Calculated properties

| Formula | Symmetry | Case | Theory | Remark | Result |
|---|---|---|---|---|---|
| alpha-triphosphorus pentanitride | C2/c, monoclinic | vacancy on the N sublattice, 8f site at (0.13, 0.36, 0.19), in equilibrium with the host's decomposition products | r2SCAN with HSE06 band edges | further charges may be stable | defect formation energy ΔHD,q (q = +1, EF = EV) 0.41 eV; defect formation energy ΔHD,q (q = 0, EF = EV) 2.24 eV; defect formation energy ΔHD,q (q = -1, EF = EV) 4.78 eV; defect formation energy ΔHD,q (q = -2, EF = EV) 8.94 eV; defect formation energy ΔHD,q (q = -3, EF = EV) 14.05 eV |
| post-perovskite magnesium metagermanate | Cmcm, orthorhombic | Cr atom occupying a Mg lattice site, in the growth regime where the defect forms most readily | r2SCAN with HSE06 band edges | further charges may be stable | defect formation energy ΔHD,q (q = +4, EF = EV) -3.87 eV; defect formation energy ΔHD,q (q = +3, EF = EV) -3.92 eV; defect formation energy ΔHD,q (q = +2, EF = EV) -3.44 eV; defect formation energy ΔHD,q (q = +1, EF = EV) -2.46 eV; defect formation energy ΔHD,q (q = 0, EF = EV) 1.49 eV |
| monoclinic Cu₂TiTe₃ | C2/m, monoclinic | I atom occupying a Te lattice site, 4i, frac. coords. 0.09 0 0.83, growth conditions minimizing the defect's E_form | r2SCAN with HSE06 band edges | - | defect formation energy ΔHD,q (q = +1, EF = EV) 0.74 eV; defect formation energy ΔHD,q (q = 0, EF = EV) 1.03 eV |
| Ag2HgSnTe2S2 | C2 | Al on Sn's site, in the growth that favours it most | r2SCAN+rVV10 with HSE06 band edges | - | defect formation energy ΔHD,q (q = 0, EF = EV) 1.09 eV; defect formation energy ΔHD,q (q = -1, EF = EV) 1.21 eV |
| rhombohedral hafnium disulphide | R3̄m, rhombohedral | Ta atom occupying a Hf lattice site, in the growth regime where the defect forms most readily | r2SCAN+rVV10 with HSE06 band edges | further charges may be stable | defect formation energy ΔHD,q (q = +1, EF = EV) -0.78 eV |
| cubic Ag₃Sn₂Si₃P₆ | I4̄3m, cubic | H interstitial, in the growth regime where the defect forms most readily | r2SCAN with HSE06 band edges | further charges may be stable | defect formation energy ΔHD,q (q = +1, EF = EV) 1.61 eV; defect formation energy ΔHD,q (q = -1, EF = EV) 1.81 eV |
| brookite titania | - | O self-interstitial, in the growth regime where the defect forms most readily | r2SCAN with HSE06 band edges | further charges may be stable | defect formation energy ΔHD,q (q = -2, EF = EV) 7.90 eV |
| monoclinic germanium phosphide | - | As atom occupying a P lattice site, 4i, frac. coords. 0.04 0 0.33, growth conditions minimizing the defect's E_form | r2SCAN+rVV10 with HSE06 band edges | - | defect formation energy ΔHD,q (q = 0, EF = EV) -0.01 eV; defect formation energy ΔHD,q (q = -2, EF = EV) 2.85 eV |
| orthorhombic MgCd₂S₃ | Imm2, orthorhombic | Cd antisite on the Mg site, in the growth regime where the defect forms most readily | r2SCAN with HSE06 band edges | - | defect formation energy ΔHD,q (q = +2, EF = EV) 0.36 eV; defect formation energy ΔHD,q (q = 0, EF = EV) 0.00 eV |
| cubic silicon nitride | - | Si self-interstitial, in the growth regime where the defect forms most readily | r2SCAN with HSE06 band edges | - | defect formation energy ΔHD,q (q = -2, EF = EV) 19.95 eV |
| hexagonal gallium sesquisulfide | - | Sm atom occupying a Ga lattice site, 6a site (0.01, 0.33, 0), most favorable growth conditions for the defect | r2SCAN with HSE06 band edges | - | defect formation energy ΔHD,q (q = +1, EF = EV) 1.17 eV; defect formation energy ΔHD,q (q = 0, EF = EV) 1.50 eV; defect formation energy ΔHD,q (q = -1, EF = EV) 4.64 eV; defect formation energy ΔHD,q (q = -2, EF = EV) 7.25 eV |
| RbGaCr2O8 | C2/m | Mg on Ga's site, in equilibrium with the phases into which the crystal would decompose | r2SCAN with HSE06 band edges | - | defect formation energy ΔHD,q (q = +1, EF = EV) 1.51 eV; defect formation energy ΔHD,q (q = 0, EF = EV) 1.44 eV; defect formation energy ΔHD,q (q = -1, EF = EV) 2.52 eV |
| Cu2InGaS4 | I-4 | N on S's site, in the growth that favours it most | r2SCAN with HSE06 band edges | - | defect formation energy ΔHD,q (q = 0, EF = EV) 2.23 eV; defect formation energy ΔHD,q (q = -1, EF = EV) 3.00 eV |
| Ca3B2N4 | Pnnm | interstitial Ca, in the growth that favours it most | r2SCAN with HSE06 band edges | further charges may be stable | defect formation energy ΔHD,q (q = +2, EF = EV) -6.19 eV; defect formation energy ΔHD,q (q = +1, EF = EV) -2.74 eV; defect formation energy ΔHD,q (q = 0, EF = EV) 0.80 eV |
| WO2Cl2 | Pmc21 | V on W's site, in equilibrium with the phases into which the crystal would decompose | r2SCAN+rVV10 with HSE06 band edges | further charges may be stable | defect formation energy ΔHD,q (q = +1, EF = EV) 1.69 eV; defect formation energy ΔHD,q (q = 0, EF = EV) 3.27 eV; defect formation energy ΔHD,q (q = -1, EF = EV) 4.29 eV; defect formation energy ΔHD,q (q = -2, EF = EV) 7.63 eV |
| Te2O3F2 | P-1 | N on O's site, site 2i at 0.39 0.15 0.07, in the growth that favours it most | r2SCAN+rVV10 with HSE06 band edges | further charges may be stable | defect formation energy ΔHD,q (q = +1, EF = EV) 2.33 eV; defect formation energy ΔHD,q (q = 0, EF = EV) 3.51 eV; defect formation energy ΔHD,q (q = -1, EF = EV) 4.99 eV |